First-principles data

brannerite-type CuV2O6 (space group C2/m)
functional: DFT (PBEsol)
remark: doubtful
cell volume V (18 atoms): 189.0 Å³

AgNiSbXeF11 (space group C2/c)
functional: r2SCAN meta-GGA
cell volume V (60 atoms): 908.4 Å³

rhombohedral MgZnTe2 (space group R3m)
functional: DFT-LDA
unit cell volume (hexagonal axes): 356.5 Å³
number of atoms in the cell: 12

trigonal NbSi7C8 (space group P3m1)
functional: r2SCAN meta-GGA
unit cell volume: 172.8 Å³
number of formula units Z: 1
volume per atom: 10.80 Å³